Q: What does r2SCAN+rVV10 give for Ba2SnAs2 [P21/c]?
A: The hole mass (along [101]) is 0.93 m_e, the hole mass (along b) is 1.3 m_e and the hole mass (at 8° from [10−1]) is 1.5 m_e.

Q: What does r2SCAN+rVV10 give for Na3LaY2Se6 [C2/m]?
A: The hole mass (normal to the ab plane) is 0.95 m_e, the hole mass (along b) is 1.4 m_e and the hole mass (along a) is 1.4 m_e.

Task: estimate the r2SCAN result for rhombohedral BaSiF6 (barium fluorosilicate) [R-3m, no. 166].
Answer: hole mass (in the ab plane) 2.7 m_e and hole mass (along c) 8.1 m_e

Q: What does r2SCAN give for orthorhombic Ca3O2(AsO4) [Cmc21, no. 36]?
A: The hole mass (along c) is 1.7 m_e and the hole mass (along a) is 6.7 m_e.

Q: What does r2SCAN+U give for orthorhombic CrPO4 (chromium(III) phosphate) [Imma, no. 74]?
A: The hole mass (along c) is 2.9 m_e and the hole mass (along a) is 17 m_e.

Task: estimate the r2SCAN+U result for rhombohedral Li2AgVCl6 [R3, no. 146].
Answer: hole mass (in the ab plane) 6.5 m_e and hole mass (along c) 6.0 m_e

Q: What does r2SCAN give for triclinic K10Be4O9 [P-1, no. 2]?
A: The hole mass (at 5° from the normal to the bc plane) is 11 m_e and the hole mass (at 7° from [011]) is 28 m_e.

Task: estimate the r2SCAN+rVV10 result for CsRbBe2Br6 [C2/c].
Answer: hole mass (along [101]) 2.6 m_e, hole mass (along b) 3.2 m_e and hole mass (at 15° from [10−1]) 36 m_e

Task: estimate the r2SCAN+U result for LaFeIrO6 [P312].
Answer: hole mass (in the ab plane) 7.3 m_e and hole mass (along c) 4.3 m_e

Q: What does r2SCAN give for triclinic Mg2B2O5 (magnesium pyroborate) [P1, no. 1]?
A: The hole mass (at 21° from [101]) is 1.5 m_e, the hole mass (at 11° from b) is 5.3 m_e and the hole mass (at 22° from the normal to the bc plane) is 15 m_e.

Q: What does r2SCAN+rVV10 give for orthorhombic KYZnSe3 [Cmcm, no. 63]?
A: The hole mass (along a) is 0.27 m_e, the hole mass (along b) is 2.5 m_e and the hole mass (along c) is 2.8 m_e.

Task: estimate the r2SCAN+rVV10 result for orthorhombic Cs2NaLiTe2 [Ibam, no. 72].
Answer: hole mass (along c) 1.0 m_e, hole mass (along a) 1.0 m_e and hole mass (along b) 4.0 m_e

Task: estimate the r2SCAN+rVV10 result for orthorhombic Cs2DyCl5 [Pnma, no. 62].
Answer: hole mass (along b) 1.9 m_e, hole mass (along c) 5.4 m_e and hole mass (along a) 9.8 m_e

Q: What does r2SCAN give for triclinic Cs2Ru(NO)(C2O4)Cl3 [P-1, no. 2]?
A: The hole mass (at 9° from a) is 32 m_e.

Task: estimate the r2SCAN result for tetragonal K2(N3)I [P4/mbm, no. 127].
Answer: hole mass (in the ab plane) 0.81 m_e and hole mass (along c) 15 m_e

Q: What does r2SCAN give for orthorhombic PbPa2MoO8 [Cmmm, no. 65]?
A: The hole mass (along a) is 18 m_e and the hole mass (along b) is 40 m_e.